Q: What does r2SCAN give for Ag2CuSbS4 [I-42m]?
A: The zero-point volume expansion is 0.55 % of volume, the V(300 K) is 22.59 Å^3/atom, the density at 300 K is 4.86 g/cm^3, the static bulk modulus B0 is 61 GPa, the bulk modulus at 0 K is 60 GPa and the bulk modulus at 300 K is 59 GPa.